I4mm BaSrTi2O6(100) [perovskite (110)] on Pm-3m SrTiO3(110), fit 2 by r2SCAN+rVV10 with HSE06 band edges → valence band lineup (film measured from the substrate) 0.202 eV, conduction band lineup (film measured from the substrate) 0.171 eV
PuI4O12 (No. 86), (110)-oriented surface, outermost layer O, subsurface I2O2 by r2SCAN+rVV10 → displacement of surface oxygen atoms away from the middle of the slab 0.06 Å
HfSr4O6 (No. 167), at T = 300 K by r2SCAN → 50% thermal conductivity accumulation frequency 53 cm^-1, 90% thermal conductivity accumulation frequency 180 cm^-1
Cu3YS3 (No. 162), electrons by HSE06+SOC → S (300 K, doping 1e+18 cm⁻³) -603 μV/K, S (300 K, doping 1e+19 cm⁻³) -406 μV/K, S (300 K, doping 1e+20 cm⁻³) -217 μV/K, S (300 K, doping 1e+21 cm⁻³) -78 μV/K
Al3Cu2CoZrSc2 (No. 38) by r2SCAN → saturation magnetization 0.080 T, P(EF) -9 %
AuLa2As2O (No. 12) by r2SCAN (remark: elastically unstable) → calculated density 7.90 g/cm³
IrZnF6 (No. 148) by r2SCAN → vibrational free energy at 50 K 51 meV per atom, vibrational free energy at 100 K 49 meV per atom, vibrational free energy at 200 K 36 meV per atom, vibrational free energy at 298 K 15 meV per atom, vibrational free energy at 600 K -91 meV per atom, vibrational free energy at 1000 K -287 meV per atom
Ni2NbHf3 (No. 42) by HSE06 → cell volume per atom 17 Å³/atom